Calculated properties

Crystal & Space group & Functional & Remark & Result \\
\hline
WGe & P2$_{1}$3, #198 & HSE06 & - & cell volume V (Z = 4) 122.0 Å³ \\
ScHf$_{4}$Ti$_{4}$N$_{11}$ & P$\bar{1}$, #2 & r2SCAN & - & cell volume V (Z = 1) 229.0 Å³ \\
HfTa$_{2}$C$_{3}$ & P$\bar{3}$m1, #164 & PBEsol & - & cell volume V 68.18 Å³; number of atoms in the cell 6 \\
Cs2USe4 & I4/mmm, No. 139 & PBEsol & - & cell volume V 513.3 Å³; number of atoms in the cell 14; volume per atom 36.67 Å³ \\
HgSe & Pnma & HSE06+D3 & - & cell volume V 232.7 Å³; number of formula units Z 4 \\
HgGa$_{2}$S$_{2}$ & P6$_{3}$/mmc, #194 & r2SCAN+rVV10 & - & cell volume V 235.3 Å³; number of formula units Z 2 \\
Cu2Te3 & Immm & r2SCAN & - & cell volume V 267.3 Å³; number of atoms in the cell 10 \\
Co$_{2}$Pd$_{3}$Ni & P3m1, #156 & PET-OMat-S (machine-learned potential) & - & cell volume V (Z = 1) 79.54 Å³ \\
AuGaS$_{2}$ & I$\bar{4}$2d, #122 & HSE06 & - & cell volume V 340.6 Å³; number of formula units Z 4; volume per atom 21.29 Å³ \\
Y$_{2}$Au$_{3}$Ga$_{5}$ & P$\bar{4}$m2, #115 & r2SCAN & - & cell volume V (Z = 1) 192.7 Å³ \\
Li2Au4AlSn & R-3m & r2SCAN & - & cell volume V (hexagonal axes, 24 atoms) 400.3 Å³ \\
C$_{6}$H$_{8}$N$_{10}$O$_{10}$ & P$\bar{1}$, #2 & rVV10 & doubtful: the cell isn't fully relaxed & cell volume V 338.8 Å³; number of formula units Z 1 \\
Ge(TeO$_{3}$)$_{2}$ & P$\bar{3}$, #147 & PBE & - & cell volume V 169.0 Å³; number of atoms in the cell 9 \\
RbMgP & P4/nmm & r2SCAN & - & cell volume V 160.5 Å³; number of formula units Z 2 \\
NiAlP & Pnma, #62 & PBE & - & cell volume V (12 atoms) 159.2 Å³; volume per atom 13.27 Å³ \\
Li$_{3}$PSe$_{4}$ & Pmn2$_{1}$, #31 & PBE & - & cell volume V 378.2 Å³; number of formula units Z 2; volume per atom 23.64 Å³ \\